* RuNi3Cu4 in Cmm2: BEEF-vdW magnetic moment 0.22 Bohr magnetons per atom
* FeCoPt₂Ni₂ in P6̄m2, at 4 GPa: MS-PBEl magnetic moment 1.18 Bohr magnetons per atom
* Ni₂Rh₂Zn in C2/m: r2SCAN magnetic moment 0.49 Bohr magnetons per atom
* LaIn₄ in Imma: r2SCAN+rVV10 magnetic moment 0.00 Bohr magnetons per atom
* Ti₂CuAu in Pmma: r2SCAN magnetic moment 0.00 Bohr magnetons per atom
* IrMn in P4/mmm, +1% biaxial strain in the (001) plane: PBEsol+SOC magnetic moment 0.00 Bohr magnetons per atom
* zinc(II) oxide in Pbca: HSE06 magnetic moment 0.00 Bohr magnetons per atom; vs expt.: ZnO (P63mc): saturation moment per atom 0.0045 μB (298 K, defect-induced, 480 nm sputtered oxygen-tuned film; thicker films diamagnetic, SQUID magnetometry)
* MnRu₃Co in I4mm, on the lattice of MnFe3Co: PBEsol magnetic moment 0.72 Bohr magnetons per atom
* Zr2FeCu in Fm-3m: r2SCAN magnetic moment 0.07 Bohr magnetons per atom
* K₄HgPu₃O₁₂ in P1̄: r2SCAN+U magnetic moment 0.00 Bohr magnetons per atom
* MnIrCoAl(110) slab in F4̄3m, 8.3 Å film: r2SCAN magnetic moment 1.25 Bohr magnetons per atom
* Ce2Ni2Sn in Immm: r2SCAN magnetic moment 0.40 Bohr magnetons per atom